{"compound": "double perovskite MoMgBa2O6", "method": "DFT (r2SCAN)", "unit cell volume [Å³]": 530.5, "number of atoms in the cell": 40}
{"compound": "trigonal TaSi4C5", "space_group": "P3m1, no. 156", "method": "DFT (r2SCAN)", "unit cell volume [Å³]": 111.4, "number of formula units Z": 1}
{"compound": "K6LiCoTa4O12F6", "space_group": "P-3m1", "method": "r2SCAN+rVV10", "unit cell volume [Å³]": 375.0, "number of atoms in the cell": 30}
{"compound": "monoclinic Ga2AlAsO7", "space_group": "Cm, no. 8", "method": "SevenNet-0 (machine-learned potential)", "unit cell volume (Z = 2) [Å³]": 257.3, "volume per atom [Å³]": 11.70}
{"compound": "hexagonal barium palladium oxide BaPdO3", "space_group": "P6_322, no. 182", "method": "DFT (LDA)", "unit cell volume (Z = 2) [Å³]": 164.0}
{"compound": "TaNbW2", "space_group": "P4/mmm", "method": "DFT (r2SCAN)", "unit cell volume (4 atoms) [Å³]": 67.16, "volume per atom [Å³]": 16.79}
{"compound": "cubic strontium ruthenium oxide SrRu4O12", "space_group": "Im-3, no. 204", "method": "DFT (r2SCAN)", "unit cell volume [Å³]": 404.6, "number of formula units Z": 2}
{"compound": "wurtzite GaP", "space_group": "P6_3mc, no. 186", "method": "WC", "unit cell volume (4 atoms) [Å³]": 82.36}
{"compound": "orthorhombic intermetallic Fe9Mo3Co2", "space_group": "Amm2, no. 38", "method": "EAM (force field)", "unit cell volume [Å³]": 345.5, "number of atoms in the cell": 28}
{"compound": "monoclinic Cd3ZnBa4O4Se4", "space_group": "Pm, no. 6", "method": "MACE-MPA-0 (machine-learned potential)", "unit cell volume [Å³]": 398.3, "number of formula units Z": 1}
{"compound": "tetragonal intermetallic PtAu", "space_group": "P4/mmm, no. 123", "method": "PET-OMAD-S (machine-learned potential)", "unit cell volume [Å³]": 31.76, "number of atoms in the cell": 2}
{"compound": "NbNi8", "space_group": "I4/mmm", "method": "DFT-PBEsol", "unit cell volume (18 atoms) [Å³]": 198.5}
{"compound": "monoclinic lanthanum bismuth magnesium oxide LaBiMg17O20", "space_group": "P2_1/m, no. 11", "method": "r2SCAN+U", "unit cell volume [Å³]": 807.3, "number of atoms in the cell": 78, "volume per atom [Å³]": 10.35}
{"compound": "monoclinic GaInCdSe2Te2", "space_group": "C2, no. 5", "method": "DFT-PBEsol", "unit cell volume (Z = 2) [Å³]": 422.4}
{"compound": "pseudobrookite Ti2CoO5", "method": "r2SCANh", "unit cell volume (32 atoms) [Å³]": 361.6}
{"compound": "tetragonal AgCl2F2", "space_group": "P4/mbm, no. 127", "method": "r2SCAN+rVV10", "unit cell volume [Å³]": 181.3, "number of atoms in the cell": 10}
{"compound": "hexagonal cesium yttrium thallium selenide CsY2TlSe4", "space_group": "P-6m2, no. 187", "method": "DFT (r2SCAN)", "unit cell volume (8 atoms) [Å³]": 246.4}
{"compound": "orthorhombic yttrium nickel silicide Y3NiSi2", "space_group": "Pnma, no. 62", "method": "DFT-PBE", "unit cell volume (Z = 4) [Å³]": 523.4}
{"compound": "tetragonal zinc actinium oxide ZnAc2O4", "space_group": "I4/mmm, no. 139", "method": "DFT-PBEsol", "unit cell volume [Å³]": 204.0, "number of atoms in the cell": 14, "volume per atom [Å³]": 14.57}
{"compound": "Ca3RuC4", "space_group": "C2/m", "method": "DFT (r2SCAN)", "unit cell volume (16 atoms) [Å³]": 254.4, "volume per atom [Å³]": 15.90}
{"compound": "cubic intermetallic MnCu2Ga", "space_group": "Fm-3m, no. 225", "method": "SevenNet-l3i5 (machine-learned potential)", "unit cell volume [Å³]": 209.7, "number of formula units Z": 4}
{"compound": "trigonal potassium silver titanium fluoride KAgTiF6", "space_group": "P312, no. 149", "method": "BEEF-vdW", "unit cell volume [Å³]": 166.4, "number of atoms in the cell": 9, "volume per atom [Å³]": 18.49}
{"compound": "orthorhombic PbAg2GeTe4", "space_group": "Ama2, no. 40", "method": "MACE-MPA-0 (machine-learned potential)", "unit cell volume [Å³]": 1023, "number of formula units Z": 4}
{"compound": "tetragonal intermetallic TiIrZn2", "space_group": "I4/mmm, no. 139", "method": "DFT (r2SCAN)", "unit cell volume [Å³]": 111.9, "number of formula units Z": 2}
{"compound": "cubic intermetallic WAgNi4", "space_group": "F-43m, no. 216", "method": "r2SCAN+rVV10", "unit cell volume (24 atoms) [Å³]": 287.1}
{"compound": "Nb2PtAl3", "space_group": "P63/mmc", "method": "r2SCAN+rVV10", "unit cell volume (12 atoms) [Å³]": 186.0}
{"compound": "orthorhombic aluminum ruthenium oxide Al2RuO5", "space_group": "Cmcm, no. 63", "method": "DFT (r2SCAN)", "unit cell volume [Å³]": 337.0, "number of atoms in the cell": 32}
{"compound": "trigonal Al6As5Sb", "space_group": "P3m1, no. 156", "method": "PET-MAD-S 1.6 (machine-learned potential)", "unit cell volume (12 atoms) [Å³]": 287.8, "volume per atom [Å³]": 23.98}
{"compound": "rhombohedral intermetallic SrMgPt4Sn2", "space_group": "R-3m, no. 166", "method": "DFT-PBEsol", "unit cell volume (hexagonal axes, Z = 3) [Å³]": 474.1}
{"compound": "cubic perovskite NbSrO3", "space_group": "Pm-3m, no. 221", "method": "DFT (r2SCAN)", "unit cell volume [Å³]": 65.85, "number of atoms in the cell": 5, "volume per atom [Å³]": 13.17}
{"compound": "Os3Pd4", "space_group": "C2/m", "method": "DFT (r2SCAN)", "unit cell volume [Å³]": 202.4, "number of atoms in the cell": 14}
{"compound": "tetragonal zinc lanthanum scandium oxide ZnLaScO4", "space_group": "I4mm, no. 107", "method": "DFT-PBEsol", "unit cell volume [Å³]": 174.8, "number of formula units Z": 2}